First-principles data

r2SCAN, intrinsic part, bands filled at 300 K gives PdSbAs (P2₁3, No. 198) a spin Hall conductivity σ_SH from the r2SCAN meta-GGA of 54 ħ/e S/cm and an unconventional spin Hall conductivity (r²SCAN, spin polarisation along the spin flow) of 118 ħ/e S/cm.
r2SCAN, intrinsic part, bands filled at 300 K gives BaPt₂Au (R-3m, No. 166) a spin Hall conductivity σ_SH from the r2SCAN meta-GGA of 351 ħ/e S/cm and an unconventional spin Hall conductivity (r²SCAN, spin polarisation along the spin flow) of 445 ħ/e S/cm.